Simulation summary

monoclinic P$_{2}$Se$_{3}$ in C2/m | rev-vdW-DF2 | unit cell volume (Z = 4): 443.9 Å³
tetragonal NaBaMgCu in P4/nmm | GGA-PBEsol | unit cell volume (Z = 2): 241.3 Å³
tetragonal Ru$_{4}$HfTaSi$_{4}$ in P4/mmm | r²SCAN | unit cell volume (Z = 1): 150.6 Å³
orthorhombic CsK$_{2}$Bi in Immm | DFT-LDA | unit-cell volume (Z = 2): 305.2 Å³